- delta-lanthanum metaborate: r2SCAN + SOC valence-band spin splitting 0.00 meV, linear spin-splitting coefficient for holes 0.00 eV Å, conduction-band spin splitting 0.00 meV, linear spin-splitting coefficient of the conduction band 0.00 eV Å
- PbSn3Cl8 in Pm-3m: r2SCAN + SOC valence-band spin splitting 0.00 meV, linear spin-splitting coefficient for holes 0.00 eV Å, conduction-band spin splitting 0.00 meV, linear spin-splitting coefficient of the conduction band 0.00 eV Å
- Ba2UO2(PO4)2 in C2/m: r2SCAN + SOC valence-band spin splitting 0.00 meV, linear spin-splitting coefficient for holes 0.00 eV Å, conduction-band spin splitting 0.00 meV, linear spin-splitting coefficient of the conduction band 0.00 eV Å
- Rb7K5O6 in Amm2: r2SCAN + SOC valence-band spin splitting 0.00 meV, conduction-band spin splitting 0.00 meV
- KNa2YBr6 in R3: r2SCAN + SOC valence-band spin splitting 0.00 meV, linear spin-splitting coefficient for holes 0.05 eV Å, conduction-band spin splitting 29 meV, linear spin-splitting coefficient of the conduction band 0.14 eV Å
- LaAlMoO6 in P312: r2SCAN + SOC valence-band spin splitting 17 meV, linear spin-splitting coefficient for holes 0.19 eV Å, conduction-band spin splitting 0.00 meV
- caesium hydrogen sulfate in P2_1/c: r2SCAN + SOC valence-band spin splitting 0.00 meV, linear spin-splitting coefficient for holes 0.00 eV Å, conduction-band spin splitting 0.00 meV, linear spin-splitting coefficient of the conduction band 0.00 eV Å
- CsB9H14 in P-1: r2SCAN + SOC valence-band spin splitting 0.00 meV, linear spin-splitting coefficient for holes 0.00 eV Å, conduction-band spin splitting 0.00 meV, linear spin-splitting coefficient of the conduction band 0.00 eV Å